Q: What does GGA-PBE give for La2Se3 (P-3m1, no. 164)?
A: The unit cell volume (Z = 1) is 152.7 Å³.

Task: estimate the r²SCAN result for F6NaNb (Fm-3m, no. 225).
Answer: unit-cell volume 581.8 Å³ and number of atoms in the cell 32

Q: What does r2SCAN+U give for NiAlTeO6 (P42nm)?
A: The cell volume is 178.7 Å³ and the number of atoms in the cell is 18.

Task: estimate the r²SCAN result for Co2Ga3Mn (P4/mmm, no. 123).
Answer: unit-cell volume (6 atoms) 73.92 Å³ and volume per atom 12.32 Å³

Q: What does PBEsol+D3(BJ) give for Mg5CdSSe5 (P31m)?
A: The conventional cell volume (Z = 1) is 306.5 Å³ and the volume per atom is 25.54 Å³.

Q: What does r2SCAN+D3(BJ) give for AlInS6Zn3 (R3m, no. 160)?
A: The conventional cell volume (hexagonal axes, Z = 3) is 661.4 Å³.

Q: What does MACE-MPA-0 (machine-learned potential) give for AgAs8Cu3Pt4 (P-3m1, no. 164)?
A: The unit cell volume (16 atoms) is 291.6 Å³.

Q: What does PBE+U give for AgMnNiO4 (Imma, no. 74)?
A: The cell volume is 324.8 Å³, the number of atoms in the cell is 28 and the volume per atom is 11.60 Å³.

Q: What does MACE-MPA-0 (machine-learned potential) give for C2TaZr3 (C2/m, no. 12)?
A: The conventional cell volume (Z = 4) is 389.7 Å³.

Q: What does GGA-PBEsol give for CoNi4Pd6Pt (Amm2, no. 38)?
A: The volume of the unit cell (Z = 2) is 312.8 Å³ and the volume per atom is 13.03 Å³.

Q: What does B3LYP give for B11Li6O22Rb5 (C2, no. 5)?
A: The volume of the unit cell (88 atoms) is 1124 Å³.

Q: What does r2SCAN+D4 give for NbSeTe (P21/m, no. 11)?
A: The volume of the unit cell is 147.5 Å³ and the number of atoms in the cell is 6.

Q: What does r2SCAN+rVV10 give for PdTe2Y6 (P-62m, no. 189)?
A: The unit cell volume is 243.1 Å³ and the number of atoms in the cell is 9.

Q: What does SevenNet-l3i5 (machine-learned potential) give for Au2AgSn3In2 (P-4m2)?
A: The unit-cell volume (Z = 1) is 187.8 Å³.

Task: estimate the r2SCAN+rVV10 result for CdMnNbO6Zn (P1, no. 1).
Answer: unit cell volume 111.7 Å³, number of atoms in the cell 10 and volume per atom 11.17 Å³

Task: estimate the r2SCAN+rVV10 result for Br4GaHgNa (C2/m, no. 12).
Answer: volume of the unit cell 912.5 Å³ and number of formula units Z 4

Q: What does HSE give for As4Ga2In3Sb (R3m, no. 160)?
A: The volume of the unit cell (hexagonal axes) is 825.2 Å³ and the number of formula units Z is 3.

Task: estimate the BEEF-vdW result for LaBi2O4I (P4/mmm).
Answer: volume of the conventional unit cell (8 atoms) 163.8 Å³

Task: estimate the PET-OMAD-S (machine-learned potential) result for Ca3LaY4C16 (I4mm).
Answer: unit cell volume (48 atoms) 693.5 Å³ and volume per atom 14.45 Å³

Task: estimate the HSEsol result for ordered Ga0.25Al0.75Se (P3m1, no. 156).
Answer: cell volume (8 atoms) 201.5 Å³ and volume per atom 25.19 Å³

Task: estimate the WC result for Nb2Co (P-3m1).
Answer: conventional cell volume 90.80 Å³ and number of atoms in the cell 6

Q: What does GFN1-xTB (tight binding) give for CuPt-ordered AsIn2P?
A: The unit cell volume (hexagonal axes) is 326.9 Å³, the number of formula units Z is 3 and the volume per atom is 27.24 Å³.

Task: estimate the r²SCAN result for Ba2O6SbSm (Fm-3m, no. 225).
Answer: unit-cell volume 623.6 Å³ and number of atoms in the cell 40

Q: What does r2SCAN+rVV10 give for Ba3Cd5HgP6 (P31m, no. 157)?
A: The unit cell volume is 380.2 Å³, the number of atoms in the cell is 15 and the volume per atom is 25.35 Å³.